GaAsSeS glass (atomic ratio Ga:As:Se:S = 20:22:36:22)
functional: r2SCAN+rVV10
remark: a learned potential made the glass; this method failed its lab check; its conductivities tend to be low
vibrational thermal conductivity at 600 K in the Allen–Feldman model: 0.192 W m⁻¹ K⁻¹